With HSE12, we obtain for a sheet of In2Te5(II) in C2/c (1 layer) an E<sub>vac</sub> − E<sub>VBM</sub> of 5.7 eV.

Calculations on the SrCo(CO<sub>3</sub>)<sub>2</sub> (011) surface in P-1 (terminated by O over O and C, from the bulk band edges) with r2SCAN+U yield an E<sub>vac</sub> − E<sub>VBM</sub> of 5.9 eV.

Calculations on the (010) surface plane of yttrium bismuth oxide YBiO<sub>3</sub> in Pnma (terminated by a half-occupied layer of BiO over O, from the bulk band edges) with HSE06 yield an E<sub>vac</sub> − E<sub>VBM</sub> of 5.2 eV.

With r2SCAN+rVV10, we obtain for the SiSe<sub>2</sub> (110) surface in P2<sub>1</sub>/c (terminated by Se over Se and SiSe<sub>2</sub>, from the bulk band edges) an E<sub>vac</sub> − E<sub>VBM</sub> of 6.4 eV.